Calculated properties

At the MACE-MPA-0 (machine-learned potential) level, Ca8Sb4OH2 (I4/mmm) shows a unit cell volume (30 atoms) of 732.0 Å³.